compound & symmetry & theory & result \\
\hline
BaTaSe3 & P63/mmc & DFT-r2SCAN & total spin moment 0.00 μB per formula unit \\
Ca2PbSnTe4 & P4/mmm & DFT-r2SCAN & total spin moment per formula unit 0.00 μB \\
CuInSnO4 & Imma & DFT-PBEsol & magnetic moment 0.21 μB per formula unit \\
BaMg2Pb2 & P4/nmm & DFT-PBE & magnetic moment per formula unit 0.00 μB \\
Nb3Co3Ni5 & Cm & DFT (LDA) & total spin moment 0.00 μB/formula unit \\
UTi2O6 & C2/m & HISS & magnetic moment per formula unit 2.00 μB \\
ZnAuPS4 & I-4 & r2SCAN+rVV10 & magnetic moment 0.00 μB/formula unit \\
CaAg2Te2 & P-3m1 & DFT-r2SCAN & total magnetic moment per formula unit 0.00 μB \\